DFT results

According to PBEsol, YbCuAs2 in #129 has a volume of the unit cell (8 atoms) of 141.9 Å³.
At the CHGNet 0.3.0 (machine-learned potential) level, NiCoO2 in #166 shows a volume of the unit cell (hexagonal axes, Z = 3) of 122.3 Å³.
According to GFN1-xTB (tight binding), Ge2Si in P-3m1 has a volume of the unit cell of 141.2 Å³, a number of atoms in the cell of 6 and a volume per atom of 23.54 Å³.
At the r2SCAN+U level, Na2Co2MnO6 in #12 shows a volume of the unit cell (22 atoms) of 224.8 Å³.